rhombohedral NaMgBi (R-3m, #166) | r2SCANh | calculated Eg (direct) 1.107 eV